Computed values

- AuBeCdInTe4 (space group I-4): a learned potential, harmonic, on a structure that the potential relaxed and DFT didn't zero-point energy by a learned potential 27.3 meV per atom